Simulation summary

G0W0@r2SCAN, before the exciton predicts that potassium orthovanadate (K3VO4) [I-42m] has a computed G₀W₀ quasiparticle gap (excitonic effects neglected) of 6.67 eV.
G0W0@r2SCAN, before the exciton gives CaAuTiNbO6 [R3] a computed G₀W₀ quasiparticle gap (excitonic effects neglected) of 2.87 eV.
G0W0@r2SCAN, before the exciton predicts that YIn(AsO4)2 [I-4m2] has a computed G₀W₀ quasiparticle gap (excitonic effects neglected) of 5.32 eV.